First-principles data

Within DFT-LDA, AgAs2Sn2 (R-3m) is found to have a conventional cell volume (hexagonal axes, Z = 3) of 339.3 Å³.
Within r2SCAN+rVV10, lithium hexafluoroplumbate (Li2PbF6) (R-3) is found to have a conventional cell volume (hexagonal axes, 27 atoms) of 323.2 Å³.
Within r2SCAN+rVV10, C2H3Cd2N3O5S (C2/c) is found to have a conventional cell volume of 1448 Å³ and a number of formula units Z of 8.
MgCd2Te3 (Imm2) was studied in SCAN, where its conventional cell volume (12 atoms) equals 411.6 Å³.
Au2CaSi2 (I4/mmm) was studied in r²SCAN, where its conventional cell volume (10 atoms) equals 188.6 Å³.
CN3TiW3 (P3m1) was studied in GGA-PBEsol, where its conventional cell volume equals 79.73 Å³ and its number of formula units Z equals 1.
AcO3V (Pm-3m) was studied in r²SCAN, where its conventional cell volume (5 atoms) equals 62.15 Å³.
Within HSE, MoTa4Ti (P-1) is found to have a conventional cell volume of 104.7 Å³, a number of formula units Z of 1 and a volume per atom of 17.46 Å³.
thorium oxyselenide (ThOSe) (P4/nmm) was studied in GGA-PBEsol, where its conventional cell volume (6 atoms) equals 111.8 Å³ and its volume per atom equals 18.64 Å³.
Ti2CuZnSi4 (P-4m2) was studied in GGA-PBEsol, where its conventional cell volume (8 atoms) equals 108.6 Å³.
ordered Cs0.5Rb0.5AuF4 (Imm2) was studied in BEEF-vdW, where its conventional cell volume (24 atoms) equals 494.2 Å³.
Within GFN1-xTB (tight binding), WNbS2Se2 (Amm2) (remark: doubtful: it relaxed to a cell whose proportions differ from the given one's by over 8%) is found to have a conventional cell volume of 207.9 Å³, a number of formula units Z of 2 and a volume per atom of 17.33 Å³.